First-principles data

Calculations on BaCa₄Mg (P4/mmm) with HSE03 yield a unit-cell volume of 260.4 Å³ and a number of atoms in the cell of 6.
Calculations on Ag2ZnSiS4 (I-4) with optB88-vdW yield a cell volume V of 339.9 Å³ and a number of atoms in the cell of 16.
Calculations on SnReSe₄ (P3̄m1) with rev-vdW-DF2 yield a cell volume of 139.3 Å³ and a number of formula units Z of 1.
Calculations on TiNbC₂ (R3̄m) with DFT-r2SCAN yield a cell volume V (hexagonal axes, 12 atoms) of 128.7 Å³.
Calculations on Ti₂PI (P6̄m2) with revTPSS yield a unit cell volume of 73.07 Å³ and a number of formula units Z of 1.
Calculations on wurtzite indium(III) nitride (P6₃mc) with AM05 yield a unit-cell volume of 61.87 Å³ and a number of formula units Z of 2.
With PET-OMAD-S (machine-learned potential), we obtain for trihafnium tetranitride (Hf₃N₄) (I4̄3d) a conventional cell volume of 420.8 Å³ and a number of atoms in the cell of 28.
With AM05, we obtain for A15 V3Si (Pm-3n) a cell volume V of 100.2 Å³, a number of formula units Z of 2 and a volume per atom of 12.53 Å³.
Calculations on LaCoZn3 (Pm-3m) with SevenNet-l3i5 (machine-learned potential) yield a cell volume V (5 atoms) of 96.36 Å³ and a volume per atom of 19.27 Å³.
With DFT-PBEsol, we obtain for FeCoNi₃ (Cm) a volume of the unit cell of 105.4 Å³ and a number of atoms in the cell of 10.
Calculations on In4AlAs2Sb3 (Imm2) with DFT-PBEsol yield a volume of the unit cell (20 atoms) of 616.4 Å³.
With HSE06+D3, we obtain for HfSnS3 (Pnma) a volume of the conventional unit cell (Z = 4) of 448.6 Å³.